Computed values

Au2CuAlTe4 (space group Aem2), at 0.5 GPa; HSE06; calculated E_g: 0.00 eV
platinum(001)/magnesium orthosilicate (100) interface; r2SCAN+rVV10 (remark: this method failed a lab check: a work of adhesion's change between two substrates); work of separation: 1.08 J/m^2; effective work of adhesion min(W_sep, 2γ_metal): 1.08 J/m^2; wetting angle: 125 °